crystal; space group; system; theory; remark; result; experimental value
I₇InPbSn; Cm; -; LDA; -; electron effective mass 0.63 electron masses; -
O₈P₂Zn₃; Cmce; -; HSE06+BSE; -; refractive index at 589 nm with excitons 1.792; -
Li2PmNpO6; R-3; -; r²SCAN; -; formation energy -2.83 eV per atom; -
AgLaMgSi₂; I4̄m2; -; GGA-PBEsol; -; "Poisson's ratio (Hill average) 0.269; longitudinal speed of sound in a polycrystal 5.164 km/s; transverse speed of sound in a polycrystal 2.903 km/s; elastic Debye temperature 355.6 K"; -
Cr₂GeNiO₆; R3; -; r2SCAN+U; -; bulk modulus 227 GPa; -
Sr2Pd; I4/mcm; (100) surface, 14.9 Å film; r2SCAN+D3(BJ)-ATM; -; work function 2.40 eV; -
La3YP4; P2/c; -; r2SCAN+rVV10; -; "states at the Fermi level per eV per atom of its element (La 5d) 0.016; states at the Fermi level per eV per atom of its element (La 4f) 0.008; states at the Fermi level per eV per atom of its element (Y 4d) 0.012; states at the Fermi level per eV per atom of its element (P 3p) 0.034"; -
melt-quenched amorphous indium-gallium-zinc-oxygen (14.3 at.% In, 14.3 at.% Ga, 14.3 at.% Zn and 57.1 at.% O); -; v_In; HSE; "this method failed its lab check; a learned potential made the glass"; "standard deviation over sites of the transition level above valence band (-1/-2) 0.27 eV; standard deviation over sites of the transition level above valence band (-2/-3) 0.15 eV; standard deviation over sites of the transition level above valence band (-1/-3) 0.16 eV"; -
hexagonal GaS(0001) with a B2 TbZn(110) overlayer; -; -; r2SCAN+rVV10; this method failed a lab check: work of separation; work of separation 1.06 J/m²; -
C7H8N2O3; Pnma; -; r2SCAN+rVV10; -; "energy above hull 372 meV/atom; cohesive energy 4.73 eV/atom; density 1.61 g/cm³"; -
Ta2MnB2; P4/mbm; (221) surface; r²SCAN; -; surface energy 3.37 J/m²; -
AlMoPt₆; P4/mmm; -; r²SCAN; -; "interband ε2 (3 eV) 24; interband ε2 (5 eV) 6.8"; -
FeGa2Si; P63/mmc; -1.2% biaxial strain in the (0001) plane; HSE; -; calculated band gap 0.00 eV; -
Cl₁₅NiTh₆; Im3̄m; -; HSE; -; calculated band gap 0.34 eV; -
Ag₅Al₇; Pmm2; -; r²SCAN; -; "unscreened plasma energy of free electrons 5.93 eV; least unscreened plasma energy over polarisations 5.64 eV; lowest plasmon 12.99 eV; plasmonic quality −ε1/ε2 at 633 nm 1.1; sunlight absorbed by an opaque piece 19 %; daylight through a 10 nm film 15 %"; -
CuMg₂O₈V₂; P2₁/c; at a temperature of 300 K; r²SCAN; -; "frequency below which heat is carried in 100 nm grains (50%) 87 cm-1; frequency below which heat is carried in 100 nm grains (90%) 267 cm-1"; -
InSiTe₃; P3̄1m; uniaxial strain ε = -1.6% along [11̄00]; HSE06+D3; -; "calculated smallest direct gap 1.286 eV; energy relative to the unstrained cell 1.830 meV/atom; uniaxial stress, positive in tension -1.191 GPa"; -
MnFe2; Cmcm; -; r²SCAN; -; "log moment slope with log volume 0.48; hydrostatic bulk modulus 129 GPa"; -
AgCoSc₂; P4/mmm; P = 3 GPa; r²SCAN; -; "density of states within about 0.2 eV of the Fermi level 0.572 states/eV per atom; mean Fermi velocity 4.884 10⁵ m/s; spin polarisation near the Fermi level 21.42 %; largest spin moment on one atom 1.318 μB"; -
CoMoO₆Sr₂; C2/m; oxygen 1s core state; r2SCAN+U; -; binding energy from the valence band top 528.39 eV; -
In₃Se₄; R3̄m; -; r2SCAN+rVV10; -; exfoliation energy 18.2 meV/Å²; -
GeScSr; P4/nmm; -; r²SCAN; -; "sunlight absorbed by an opaque piece 60 %; daylight through a 10 nm film 30 %; width of hyperbolic range 0.00 eV; mean interband ε2 from 800 to 2500 nm 8.6"; -
CrPd₆Pt; P4/mmm; -; r²SCAN; -; states at Fermi level with spin-orbit coupling 1.46 per eV per atom; -
Au₃RbSe₂; P3̄m1; holes in the valence band; HSE06 + SOC; -; "Seebeck coefficient at 600 K (doping 1e+18 per cm³) 552 μV/K; Seebeck coefficient at 600 K (doping 1e+19 per cm³) 357 μV/K; Seebeck coefficient at 600 K (doping 1e+20 per cm³) 183 μV/K; Seebeck coefficient at 600 K (doping 1e+21 per cm³) 60 μV/K"; -
Al₃As₂P; P3m1; (0001) biaxial strain, ε = +0.8%; r²SCAN; -; "lattice constant a 3.997 Å; lattice constant c 9.676 Å; density 3.248 g/cm³; mean distance to the nearest neighbour 2.420 Å; shortest distance from As to its first shell of neighbours 2.451 Å; longest distance from As to its first shell of neighbours 2.458 Å"; -
InNi₂Sr₂; Cmmm; -; r²SCAN; -; site moments (Ni) 0.29 μB; -
wurtzite zinc selenide; P6₃mc; holes in the valence band; PBEsol on HSE06 bands + SOC; -; "density of states mass of all valleys at 300 K 0.68 m_e; effective density of states at 300 K 1.4 ×10¹⁹ per cm³; modelled Seebeck coefficient at 1e18 per cm3 at 300 K 440 μV/K; modelled highest power factor at 300 K 7.8 μW/(cm K²); electronic permittivity 6.20; static permittivity 9.1"; -
Cu₃Rh₂Sr₂; C2/m; -; r²SCAN; -; "field gradient Vzz (Sr) -10.3 ×10²¹ V/m²; field gradient's asymmetry (Sr) 0.51; quadrupole coupling size (Sr) 76.0 MHz; highest NQR line (Sr) 12.4 MHz; field gradient Vzz (Rh) 8.14 ×10²¹ V/m²; field gradient's asymmetry (Rh) 0.28"; -
D022 titanium trialuminide; -; -; r2SCAN+rVV10; -; "lattice constant a 3.819 Å; lattice constant c 8.549 Å"; a = 3.83, c = 8.57 Å (D022)
CaHfNa₂S₄; P2/m; -; r2SCAN shifted to the HSE06 gap; -; "refractive index at long wavelengths 2.29; electronic permittivity 5.24; refractive index at 589 nm 2.44; birefringence at long wavelengths 0.163; birefringence at 589 nm 0.241; onset of direct absorption at 1 per μm 2.47 eV"; -
FeMoO₆Te; P2₁2₁2; -; HSE; not the ground state; calculated band gap 1.97 eV; -
cesium hexafluoronickelate(IV) (Cs₂NiF₆); Fm3̄m; -; r2SCAN+U; without LO-TO splitting; highest zone-center phonon 639 cm⁻¹; -